When Rh2ScSb [No. 225] is calculated with r2SCAN meta-GGA, the wavelength of the dip in R(λ) is 540 nm and the dip reflectance is 39 %.
When Na5TeO6 [No. 12] is calculated with r2SCAN meta-GGA, the magnetization M is 0.08 μB/atom.
We ran r²SCAN with HSE06 band edges on a Si vacancy (V(Si)) in CuTb3SiSe7 [No. 173] (remark: further charges may be stable; 4f levels left out) and found that its transition level ε(-2/-4) measured from the VBM is 1.45 eV and its transition level ε(-2/-4) measured down from the CBM is 0.91 eV.
When Ba2Ag3AlSn4 [P-4m2] is calculated with r2SCAN meta-GGA, the interband contribution to ε_2 at 0.5 eV is 36, the interband contribution to ε_2 at 0.75 eV is 23, the interband contribution to ε_2 at 1 eV is 14, the interband contribution to ε_2 at 1.25 eV is 10, the interband contribution to ε_2 at 1.5 eV is 12 and the interband contribution to ε_2 at 2 eV is 15.
We ran r2SCAN meta-GGA on MgTi4S8 [R-3m] and found that its Ti 3d projected DOS at the Fermi level (states/eV per Ti atom) is 1.08 and its S 3p projected DOS at the Fermi level (states/eV per S atom) is 0.095.
When RhRu5Y6 [No. 71] is calculated with r2SCAN meta-GGA, the interband contribution to ε_2 at 3 eV is 9.2 and the interband contribution to ε_2 at 5 eV is 10.
We ran r²SCAN+DMFT at 600 K on Ru2O5 [No. 65] (double counting: following, bands: r2scan, kelvin: 600) and found that its minimum of the magnetic-ion character at the VBM and at the CBM (DMFT, 0 if gapless or if the gap is set by a wide band) is 0.00 %.
We ran DFT (PBEsol) on SnNiAg2 [No. 129] (remark: without LO-TO splitting) and found that its ω_max(Γ) is 203 cm⁻¹.
When LiGeVTe3 [No. 11] is calculated with r²SCAN+rVV10, the centroid of the occupied Te 5s PDOS (E_VBM = 0) is -11.22 eV, the per-atom electron population of the occupied Te(5p) states is 4.5 and the centroid of the occupied Te 5p PDOS (E_VBM = 0) is -2.74 eV.
We ran r2SCAN meta-GGA on Ni5GeP [No. 123] and found that its heat of formation is -0.39 eV per atom.
We ran r²SCAN+U shifted to the HSE06 gap on Mn4Be3Si3O12Te [No. 218] and found that its RI (long-wavelength limit) is 1.80, its electronic dielectric constant is 3.24, its index of refraction at 589 nm is 1.84, its V-number is 30, its energy at which direct absorption first reaches 1 per micrometre is 4.54 eV and its computed absorption threshold measured from the band-gap energy is 0.11 eV.
When Cd substituting for Zn (Cd(Zn)) (5-fold site) in AlZn3La2Ge4 [No. 115] (8.33% Cd substitution) is calculated with DFT (PBEsol), the cell length a is 4.517 Å, the c-axis lattice parameter is 9.753 Å, the mean distance between the dopant and its 5 nearest neighbours is 2.656 Å and the volume change per atom is 1.276 %.
When TaMgLaCaO6 [No. 7] is calculated with r2SCAN meta-GGA, the max. thickness-shear k² is 0.2 %, the maximum clamped-film piezoelectric constant e_31,f is 0.33 C m⁻² and the energy harvesting figure of merit in the optimum orientation is 0.5 GPa.
We ran r²SCAN with spin–orbit coupling on conduction electrons in SnPtS4 [No. 10] (remark: The undoped crystal's own electrons and holes change the coefficient by 10 μV/K or more up to 10¹⁸ per cm³ at 900 K, and the second set's often at heavier doping and lower temperature too. Those values hang on the gap, and on giving electrons and holes the same relaxation time. r2SCAN usually makes a gap too narrow. HSE06 gives these bands a gap of 1.82 eV) and found that its Seebeck coefficient S at T = 600 K and doping concentration 1e+18 cm⁻³ is -680 μV/K, its Seebeck coefficient S at T = 600 K and doping concentration 1e+19 cm⁻³ is -482 μV/K, its Seebeck coefficient S at T = 600 K and doping concentration 1e+20 cm⁻³ is -291 μV/K and its Seebeck coefficient S at T = 600 K and doping concentration 1e+21 cm⁻³ is -133 μV/K.
We ran r2SCAN meta-GGA on MgPd2Pt5 [I4/mmm] and found that its K_0 is 216 GPa.
We ran r2SCAN meta-GGA on Mg14FeSb [P-6m2] and found that its Fe 3d projected DOS at the Fermi level (states/eV per Fe atom) is 1.17, its Sb 5s projected DOS at the Fermi level (states/eV per Sb atom) is 0.016 and its Sb 5p projected DOS at the Fermi level (states/eV per Sb atom) is 0.38.
When Y3Fe4B4C3 [I4/mmm] is calculated with r2SCAN meta-GGA, the 11 component of the elastic stiffness tensor in Voigt notation is 213 GPa, the 12 component of the elastic stiffness tensor in Voigt notation is 110 GPa, the 13 component of the elastic stiffness tensor in Voigt notation is 43.6 GPa, the 33 component of the elastic stiffness tensor in Voigt notation is 289 GPa, the 44 component of the elastic stiffness tensor in Voigt notation is 73.3 GPa and the 66 component of the elastic stiffness tensor in Voigt notation is 158 GPa.
We ran r2SCAN meta-GGA on SnVNbC [No. 164] and found that its DOS at E_F is 0.52 per eV per atom.
We ran r2SCAN meta-GGA on In6AgLa [No. 123] and found that its interband contribution to ε_2 at 0.5 eV is 115, its interband contribution to ε_2 at 0.75 eV is 46, its interband contribution to ε_2 at 1 eV is 36, its interband contribution to ε_2 at 1.25 eV is 29, its interband contribution to ε_2 at 1.5 eV is 31 and its interband contribution to ε_2 at 2 eV is 28.
We ran r2SCAN meta-GGA on Tl3Pr [No. 221] and found that its R(450 nm) is 59 %, its R(550 nm) is 71 %, its R(633 nm) is 71 % and its R(650 nm) is 71 %.
When SbSiTe3 [No. 148] is calculated with vdW-DF-cx, the calculated density is 5.65 g/cm³ and the decomposition energy (negative if stable) is -28 meV per atom.
When NiCuYS4 [No. 2] is calculated with r²SCAN+rVV10, the calculated density is 4.19 g/cm³, the decomposition energy (negative if stable) is 69 meV per atom and the cohesive energy is 4.73 eV per atom.
When KCdIrCl6 [P312] is calculated with r²SCAN+rVV10, the mean Bader effective charge Q_B of K is 0.87 e, the mean Bader effective charge Q_B of Cd is 1.20 e, the mean Bader effective charge Q_B of Ir is 1.08 e and the mean Bader effective charge Q_B of Cl is -0.53 e.
When SeF6 [No. 229] (at 6 GPa) is calculated with r²SCAN+D3(BJ), the atomic volume is 12.5 Å³ per atom.